Calculated properties

MS0 gives Au5Al (#123) (-0.8% biaxial strain in the (001) plane) a volume of 16.4 Å³ per atom.
PET-OMat-S (machine-learned potential) predicts that Li2ZnSnSe2Te2 (#5) has a volume of 28.3 Å³ per atom.